DFT results

formula & space group & theory & result \\
\hline
TiW$_2$Si$_6$ & C222 & r²SCAN & Ti-site V$_{zz}$ -2.82 ×10²¹ V/m²; EFG asymmetry (Ti) 0.05; magnitude of the Ti quadrupole coupling constant 16.8 MHz; highest Ti NQR frequency 3.61 MHz; W-site V$_{zz}$ -7.62 ×10²¹ V/m²; EFG asymmetry (W) 0.57 \\
Y3Ag4AsS8 & R-3m & r²SCAN & Y-site V$_{zz}$ 3.46 ×10²¹ V/m²; EFG asymmetry (Y) 0.08; As-site V$_{zz}$ -2.52 ×10²¹ V/m²; EFG asymmetry (As) 0.00; magnitude of the As quadrupole coupling constant 19.0 MHz; highest As NQR frequency 9.49 MHz \\
Ca$_2$NiAg & Amm2 & r²SCAN & Ni-site V$_{zz}$ 1.25 ×10²¹ V/m²; EFG asymmetry (Ni) 0.56; magnitude of the Ni quadrupole coupling constant 4.92 MHz; highest Ni NQR frequency 2.58 MHz; Ag-site V$_{zz}$ 6.33 ×10²¹ V/m²; EFG asymmetry (Ag) 0.86 \\
Bi$_5$Sn$_2$O$_{12}$ & C2/m & r²SCAN & Sn-site V$_{zz}$ 7.91 ×10²¹ V/m²; EFG asymmetry (Sn) 0.26 \\
YTa$_2$Al$_4$ & I4/mmm & r²SCAN & Y-site V$_{zz}$ 2.43 ×10²¹ V/m²; EFG asymmetry (Y) 0.00; Ta-site V$_{zz}$ -25.2 ×10²¹ V/m²; EFG asymmetry (Ta) 0.00; magnitude of the Ta quadrupole coupling constant 1929 MHz; highest Ta NQR frequency 413 MHz \\
K$_2$Np$_3$O$_8$(TeO$_3$)$_2$ & P$\bar{1}$ & r²SCAN+U & K-site V$_{zz}$ -0.63 ×10²¹ V/m²; EFG asymmetry (K) 0.82; magnitude of the K quadrupole coupling constant 0.920 MHz; highest K NQR frequency 0.509 MHz; Te-site V$_{zz}$ -47.5 ×10²¹ V/m²; EFG asymmetry (Te) 0.25 \\
Mg$_3$Pd$_7$P$_2$ & Cmmm & r²SCAN & P-site V$_{zz}$ -3.82 ×10²¹ V/m²; EFG asymmetry (P) 0.21 \\
K8Sb2Se & Immm & r²SCAN+rVV10 & Sb-site V$_{zz}$ -6.11 ×10²¹ V/m²; EFG asymmetry (Sb) 0.16; magnitude of the Sb quadrupole coupling constant 80.3 MHz; highest Sb NQR frequency 24.0 MHz; Se-site V$_{zz}$ 7.08 ×10²¹ V/m²; EFG asymmetry (Se) 0.20 \\
K$_3$TlTh$_2$Se$_6$ & C2/m & r²SCAN+rVV10 & Tl-site V$_{zz}$ 10.2 ×10²¹ V/m²; EFG asymmetry (Tl) 0.39; Th-site V$_{zz}$ 13.6 ×10²¹ V/m²; EFG asymmetry (Th) 0.58; magnitude of the Th quadrupole coupling constant 1020 MHz; highest Th NQR frequency 289 MHz \\
La$_2$Y$_2$Rh$_3$ & I2$_1$3 & r²SCAN & La-site V$_{zz}$ -6.11 ×10²¹ V/m²; EFG asymmetry (La) 0.00; magnitude of the La quadrupole coupling constant 30.4 MHz; highest La NQR frequency 6.52 MHz; Y-site V$_{zz}$ 0.61 ×10²¹ V/m²; EFG asymmetry (Y) 0.00 \\
AgBi$_2$CuSe$_4$ & Pmn2$_1$ & r²SCAN+rVV10 & Ag-site V$_{zz}$ 5.84 ×10²¹ V/m²; EFG asymmetry (Ag) 0.13; Bi-site V$_{zz}$ -16.4 ×10²¹ V/m²; EFG asymmetry (Bi) 0.14; magnitude of the Bi quadrupole coupling constant 167 MHz; highest Bi NQR frequency 27.8 MHz \\
BaCrV2O8 & P-3m1 & r²SCAN+U & Ba-site V$_{zz}$ -13.5 ×10²¹ V/m²; EFG asymmetry (Ba) 0.00; magnitude of the Ba quadrupole coupling constant 77.1 MHz; highest Ba NQR frequency 38.6 MHz; Cr-site V$_{zz}$ 8.52 ×10²¹ V/m²; EFG asymmetry (Cr) 0.11 \\
C$_{14}$H$_{12}$Co$_3$N$_2$O$_{12}$ & P$\bar{1}$ & r²SCAN+rVV10 & N-site V$_{zz}$ -6.93 ×10²¹ V/m²; EFG asymmetry (N) 0.17; magnitude of the N quadrupole coupling constant 3.42 MHz; highest N NQR frequency 2.72 MHz \\
Fr$_2$MoF$_5$ & P4/mmm & r²SCAN+U & Fr-site V$_{zz}$ 13.5 ×10²¹ V/m²; EFG asymmetry (Fr) 0.12; Mo-site V$_{zz}$ 10.0 ×10²¹ V/m²; EFG asymmetry (Mo) 0.00; magnitude of the Mo quadrupole coupling constant 5.34 MHz; highest Mo NQR frequency 1.60 MHz \\
Sr$_2$PdPt$_4$Sn$_3$ & P$\bar{4}$m2 & r²SCAN & Sr-site V$_{zz}$ 2.58 ×10²¹ V/m²; EFG asymmetry (Sr) 0.08; magnitude of the Sr quadrupole coupling constant 19.1 MHz; highest Sr NQR frequency 3.17 MHz; Pd-site V$_{zz}$ -2.16 ×10²¹ V/m²; EFG asymmetry (Pd) 0.00 \\
Ba$_6$SbI$_5$ & C2/m & r²SCAN+rVV10 & Sb-site V$_{zz}$ 0.56 ×10²¹ V/m²; EFG asymmetry (Sb) 0.35; magnitude of the Sb quadrupole coupling constant 7.33 MHz; highest Sb NQR frequency 2.15 MHz \\
K$_2$Li$_2$TiSe$_4$ & I$\bar{4}$2m & r²SCAN+rVV10 & K-site V$_{zz}$ 1.59 ×10²¹ V/m²; EFG asymmetry (K) 0.96; magnitude of the K quadrupole coupling constant 2.32 MHz; highest K NQR frequency 1.33 MHz; Li-site V$_{zz}$ -0.062 ×10²¹ V/m²; EFG asymmetry (Li) 0.63 \\
Tl$_3$In$_2$GaI$_6$ & C2/m & r²SCAN+rVV10 & In-site V$_{zz}$ 0.57 ×10²¹ V/m²; EFG asymmetry (In) 0.29; magnitude of the In quadrupole coupling constant 10.7 MHz; highest In NQR frequency 1.77 MHz; Ga-site V$_{zz}$ -0.70 ×10²¹ V/m²; EFG asymmetry (Ga) 0.43 \\
NaRhF4 & P21/c, monoclinic & r²SCAN & Na-site V$_{zz}$ 2.27 ×10²¹ V/m²; EFG asymmetry (Na) 0.53; magnitude of the Na quadrupole coupling constant 5.71 MHz; highest Na NQR frequency 2.99 MHz; Rh-site V$_{zz}$ -10.9 ×10²¹ V/m²; EFG asymmetry (Rh) 0.11 \\
W$_2$PdPt$_8$ & C2/m & r²SCAN & W-site V$_{zz}$ 3.71 ×10²¹ V/m² \\
CuAuGa$_2$Te$_4$ & I$\bar{4}$ & r²SCAN+rVV10 & Cu-site V$_{zz}$ 0.74 ×10²¹ V/m²; EFG asymmetry (Cu) 0.00; magnitude of the Cu quadrupole coupling constant 3.92 MHz; highest Cu NQR frequency 1.96 MHz; Te-site V$_{zz}$ -23.2 ×10²¹ V/m²; EFG asymmetry (Te) 0.80 \\
LiBiSe2 & R-3m & r²SCAN & Li-site V$_{zz}$ 0.013 ×10²¹ V/m²; EFG asymmetry (Li) 0.00; magnitude of the Li quadrupole coupling constant 0.012 MHz; highest Li NQR frequency 0.006 MHz; Bi-site V$_{zz}$ 3.30 ×10²¹ V/m²; EFG asymmetry (Bi) 0.00 \\
Na$_2$AcPaSe$_4$ & P2/m & r²SCAN+rVV10 & Ac-site V$_{zz}$ 8.34 ×10²¹ V/m²; EFG asymmetry (Ac) 0.93 \\
K3Tl(SeO4)2 & P-3m1 & r²SCAN & Tl-site V$_{zz}$ -5.76 ×10²¹ V/m²; EFG asymmetry (Tl) 0.00; Se-site V$_{zz}$ -1.95 ×10²¹ V/m²; EFG asymmetry (Se) 0.00 \\
C$_{24}$H$_{16}$Cu$_2$FeI$_4$N$_8$ & P$\bar{1}$ & r²SCAN+rVV10 & Cu-site V$_{zz}$ 14.8 ×10²¹ V/m²; EFG asymmetry (Cu) 0.37; magnitude of the Cu quadrupole coupling constant 78.6 MHz; highest Cu NQR frequency 40.2 MHz; Fe-site V$_{zz}$ 3.35 ×10²¹ V/m²; EFG asymmetry (Fe) 0.45 \\
CaRhSn$_5$ & P4/mmm & r²SCAN & Ca-site V$_{zz}$ 1.07 ×10²¹ V/m²; EFG asymmetry (Ca) 0.00; magnitude of the Ca quadrupole coupling constant 1.06 MHz; highest Ca NQR frequency 0.226 MHz; Rh-site V$_{zz}$ 2.31 ×10²¹ V/m²; EFG asymmetry (Rh) 0.00 \\
Ag$_3$Cd$_2$Cl$_8$ & C2/m & r²SCAN+rVV10 & Cd-site V$_{zz}$ 3.35 ×10²¹ V/m²; EFG asymmetry (Cd) 0.57 \\
Sr$_4$Sn$_5$Si$_2$ & P2/m & r²SCAN & Si-site V$_{zz}$ -1.92 ×10²¹ V/m²; EFG asymmetry (Si) 0.81 \\
BiGaO$_3$ & R$\bar{3}$ & r²SCAN+rVV10 & Bi-site V$_{zz}$ -47.6 ×10²¹ V/m²; EFG asymmetry (Bi) 0.00; magnitude of the Bi quadrupole coupling constant 485 MHz; highest Bi NQR frequency 80.9 MHz; Ga-site V$_{zz}$ 1.16 ×10²¹ V/m²; EFG asymmetry (Ga) 0.00 \\
Sc$_3$Ni$_2$In & P4/mmm & r²SCAN & Ni-site V$_{zz}$ 0.64 ×10²¹ V/m²; EFG asymmetry (Ni) 0.00; magnitude of the Ni quadrupole coupling constant 2.51 MHz; highest Ni NQR frequency 1.26 MHz; In-site V$_{zz}$ -7.84 ×10²¹ V/m²; EFG asymmetry (In) 0.00 \\
CaGeF$_6$ & P312 & r²SCAN & Ca-site V$_{zz}$ -1.25 ×10²¹ V/m²; EFG asymmetry (Ca) 0.00; magnitude of the Ca quadrupole coupling constant 1.24 MHz; highest Ca NQR frequency 0.265 MHz; Ge-site V$_{zz}$ -0.68 ×10²¹ V/m²; EFG asymmetry (Ge) 0.00 \\
Nb$_4$VO$_{12}$ & P1 & r²SCAN+U & V-site V$_{zz}$ 3.98 ×10²¹ V/m²; EFG asymmetry (V) 0.43; magnitude of the V quadrupole coupling constant 5.01 MHz; highest V NQR frequency 1.05 MHz \\